First-principles data

| formula | theory | result |
|---|---|---|
| GeSi grown at 850 °C with 10% Si and Ga doping of 10^20.48 cm⁻³ | VASP (PBEsol with hybrid band edges) | log₁₀ of the hole density in cm⁻³ 20.48; thermal ionisation energy of the acceptor 0.0117 eV |
| GaSb grown in a hydrogen ambient (10^−1 bar, 400 °C, anion share 0.6) with Be at a doping level of 10^18.3 cm⁻³ and given a post-growth anneal at 400 °C | VASP (PBEsol with hybrid band edges) | log₁₀ of the hole density in cm⁻³ 18.30; thermal ionisation energy of the acceptor 0.0101 eV; decimal logarithm of the compensation charge density in cm⁻³ 12.65; dopant supersaturation -0.297 eV |
| lithium-doped CuI with a dopant concentration of 10^16 cm⁻³, grown at 350 °C and anion share 0.69 | VASP (PBEsol with hybrid band edges) | log₁₀ of the hole density in cm⁻³ 19.05; thermal ionisation energy of the acceptor 0.150 eV; log₁₀ of the solubility C_sol in cm⁻³ 21.44; dopant supersaturation -0.672 eV |
| GaP, doped with 10^18.5 cm⁻³ Zn, grown at 1000 °C with anion share 0.2 and 10^−2 bar of hydrogen, annealed at 500 °C | VASP (PBEsol with hybrid band edges) | log₁₀ of the hole density in cm⁻³ 18.35; log₁₀ of the solubility C_sol in cm⁻³ 19.43; dopant supersaturation -0.377 eV |
| 4H-SiC, doped with 10^19.9 cm⁻³ Al, grown at 1800 °C with anion share 0.7 | Our DFT code (r2SCAN) | log₁₀ of the hole density in cm⁻³ 19.25; decimal logarithm of the compensation charge density in cm⁻³ 15.14; dopant supersaturation -0.301 eV |
| GaP, doped with 10^17 cm⁻³ Zn, grown at 500 °C with anion share 0.5 and 10^−1 bar of hydrogen, annealed at 475 °C | Our DFT code (r2SCAN) | log₁₀ of the hole density in cm⁻³ 16.98; dopant supersaturation -0.694 eV |
| 10^20.15 cm⁻³ Ga-doped Ge after growth at 520 °C in 10^−1 bar of hydrogen followed by an anneal at 300 °C | HSE (25% exact exchange in Si, 33% in Ge) defect energies with mass action | log₁₀ of the hole density in cm⁻³ 20.15; dopant supersaturation -0.124 eV |
| 10^18.7 cm⁻³ Ga-doped Si after growth at 750 °C in 10^−1 bar of hydrogen followed by an anneal at 300 °C | HSE (25% exact exchange in Si, 33% in Ge) defect energies with mass action | log₁₀ of the hole density in cm⁻³ 18.48; dopant supersaturation -0.165 eV |